Crystal	Space group	Case	Functional	Remark	Result
Ca3Pd2Au2Ge4	Immm	-	r²SCAN	-	reflectance at a wavelength of 450 nm 42 %; reflectance at a wavelength of 550 nm 47 %; reflectance at a wavelength of 633 nm 47 %; reflectance at a wavelength of 650 nm 48 %
TiTaFe4	P-3m1	-	r2SCAN with spin–orbit coupling	-	Ti orbital moment for magnetization along the c axis -0.011 μB; mL(Ti) with spins along the a direction -0.020 μB
La2Pd6Sb3	P-62m	-	r²SCAN	metallic, and in good metals electrons carry most of the heat	Pugh's ductility index (B/G) 3.52; P-wave velocity VP 3.91 km/s; shear wave velocity 1.77 km/s; mean sound velocity vm 2.00 km/s; Debye temperature 213 K; minimum lattice thermal conductivity κ_min 0.53 W/(m K)
LiSr2AuO4	P4/mmm	-	AFQMC	-	cohesion energy 4.500 eV atom⁻¹
orthorhombic SiAs2	Pbam	at 300 K	r2SCAN+rVV10	-	frequency at which the normalised accumulated lattice thermal conductivity reaches 50% 64 1/cm; frequency at which the normalised accumulated lattice thermal conductivity reaches 90% 126 1/cm
Bi3In4S10	P-1	-	r²SCAN	-	spontaneous polarization Ps 0.0 μC/cm2
TlCuHfSe3	Cmcm	temperature: 600, bands: hse06, doping: 19	Boltzmann transport at a constant relaxation time (r2SCAN's bands fitted to HSE06's, without spin-orbit coupling)	-	p-type Seebeck coefficient S (10¹⁹ cm⁻³, 600 K, CRTA) 379 μV/K; hole conductivity effective mass at 600 K and a carrier concentration of 10¹⁹ cm⁻³ 0.57 m_e; complexity factor at 600 K under 10¹⁹ cm⁻³ hole doping 2.2; maximum p-type power factor at 600 K (τ = 10 fs) 16.4 μW/(cm K²); peak thermoelectric power factor (PF) for holes along the most favourable axis at 600 K with a constant relaxation time of 10 fs 31.5 μW/(cm K²); p-type power factor anisotropy at 600 K (best-axis peak over worst-axis value at the same doping) 12.5
CsIn3Cl8	P-3m1	-	r2SCAN+rVV10	-	energy above the ground-state hull 122 meV atom⁻¹; cohesion energy 3.05 eV atom⁻¹; crystal density 2.56 g/cm3